Simulation summary

CaHfGe2O7 [C2]
functional: r²SCAN
remark: signs depend on the cell's orientation
d16 (SHG): -0.71 pm/V
d23 (SHG): 0.69 pm/V
d14 (SHG): -0.58 pm/V
d22 (SHG): -0.17 pm/V

trigonal BaZnBiH [P3m1, #156]
functional: r2SCAN-L
electron band mass: 0.05 m0

monoclinic Fe2Pd8Zn [C2/m, #12]
functional: r²SCAN
cell volume per atom: 14.4 Å^3/atom

hexagonal Ru7Co [P-6m2, #187], substitutional iron on the ruthenium site (FeRu) (site 4 of 4), dopant: Fe, 14.3%
functional: EV93
average DOS within approximately ±0.4 eV of the Fermi level: 0.993 states/eV per atom
spin polarization near the Fermi level: -14.83 %
cell spin magnetic moment: 3.563 μ_B
maximum spin magnetic moment on a single atom: 2.406 μ_B

tetragonal Ga2SbS4 [P4/nnc, #126], conduction electrons
functional: HSE06 + SOC
thermoelectric power at 900 K and a carrier density of 1e+18 cm⁻³: -732 uV/K
thermoelectric power at 900 K and a carrier density of 1e+19 cm⁻³: -533 uV/K
thermoelectric power at 900 K and a carrier density of 1e+20 cm⁻³: -334 uV/K
thermoelectric power at 900 K and a carrier density of 1e+21 cm⁻³: -131 uV/K

melt-quenched amorphous ZrO2-Al2O3-Y2O3 (molar ratio 67.5:19.9:12.6)
functional: r2SCAN+rVV10
remark: a learned potential made the glass
harmonic specific heat at 100 K: 0.183 J g⁻¹ K⁻¹
harmonic specific heat at 150 K: 0.296 J g⁻¹ K⁻¹
harmonic specific heat at 200 K: 0.387 J g⁻¹ K⁻¹
harmonic specific heat at 250 K: 0.456 J g⁻¹ K⁻¹
harmonic specific heat at 300 K: 0.506 J g⁻¹ K⁻¹
harmonic specific heat at 400 K: 0.571 J g⁻¹ K⁻¹

Mg2AlAsN4 [I-4]
functional: HSE
computed direct band gap: 4.62 eV
computed band gap in the presence of spin-orbit coupling: 4.62 eV

Ag2In2Bi [P4/mbm]
functional: r²SCAN
plasma frequency: 6.40 eV
rms band velocity at the Fermi level: 10.2 ×10⁵ m/s
ρλ: 12.8 ×10⁻¹⁶ Ω m²
smallest principal plasma frequency: 5.95 eV
ħω_p (max): 7.21 eV
ρ × λ (best axis): 10.2 ×10⁻¹⁶ Ω m²

CsRb2Ag3Sb2 [R-3m]
functional: r2SCAN + SOC
valence-band spin splitting: 0.00 meV
k-linear spin-splitting coefficient of the valence band: 0.00 eV Å
spin-splitting energy ΔE (CB): 0.00 meV
conduction-band spin-splitting constant α: 0.00 eV Å

BaxPb1−xTiO3 (x = 0.381) [P4mm, #99], configurationally random alloy
functional: HSE
computed band-gap energy: 3.29 eV

hexagonal Sc3Zr3NiTe2 [P-62m, #189]
functional: r²SCAN
bulk modulus K: 91 GPa

In5B2P5As2 [Imm2]
functional: MACE-MPA-0 (machine-learned potential)
cell volume per atom: 22.7 Å^3/atom

Ni4B3 [Pnma], at 600 K
functional: r²SCAN
heat-carrier mean free path (median): 14 nm
median phonon group velocity (heat-carrying modes): 3.5 km/s
median relaxation time of heat-carrying phonons: 3.8 ps

monoclinic Ag3O [P2_1/m, #11]
functional: r²SCAN
DOS at EF: 0.13 per eV per atom

cubic InGa3As4 [P-43m, #215]
functional: HSE
high-frequency relative permittivity: 11.1
refractive index (RI): 3.33
double refraction: 0.000
optical reflectivity at photon energies below Eg: 0.290
electronic polarizability: 35.1 Å³ per formula unit

tetragonal InSn2Br5 [I4/mcm, #140]
functional: r2SCAN+rVV10
average Bader volume of In: 29.1 Å^3
average Bader volume of Sn: 22.9 Å^3
average Bader volume of Br: 33.7 Å^3

orthorhombic VMoB3 [Cmcm, #63]
functional: r²SCAN
L*: 81
a* (CIELAB colour): 0.00
b*: 0.00
chroma (C*ab): 0.00

hexagonal FrHg3F9 [P6/mmm, #191]
functional: r²SCAN
electric field gradient (EFG) Vzz at francium nuclei: 7.83 ×10²¹ V/m²
Fr quadrupolar asymmetry parameter ηQ: 0.00

orthorhombic Cu2MoO4 [Fddd, #70]
functional: r2SCAN+U
density ρ: 4.19 g/cm^3
energy relative to the most stable decomposition products: 76 meV atom⁻¹

interface of InxGa1−xN (x = 0.1875) with In0.1875Al0.375Ga0.4375N, (0001) orientation, at the in-plane lattice constant of GaN
functional: HSE06 + SOC
conduction-band edge of In0.1875Al0.375Ga0.4375N above that of In0.1875Ga0.8125N: 0.469 eV
computed Eg(In0.1875Ga0.8125N): 2.385 eV
computed Eg(In0.1875Al0.375Ga0.4375N): 3.201 eV

monoclinic Y6RhS5 [C2/m, #12]
functional: r²SCAN
ρλ product along the least favorable axis: 32.2 ×10⁻¹⁶ Ω m²

trigonal BaMnZnF6 [P312, #149]
functional: MACE-MPA-0 (machine-learned potential)
bulk modulus K: 55 GPa

rhombohedral Sr3SmRhO6 [R-3c, #167]
functional: r²SCAN
remark: without LO-TO splitting
top zone-centre optical mode: 567 cm-1

orthorhombic Mg2Pt5Ga [Pbam, #55]
functional: r²SCAN
ratio of absorption cross-section to particle volume for a small sphere suspended in water at wavelengths of 400 to 700 nm: 14 μm²/μm³
ratio of absorption cross-section to particle volume for a small sphere suspended in water at wavelengths of 700 to 1350 nm: 3.4 μm²/μm³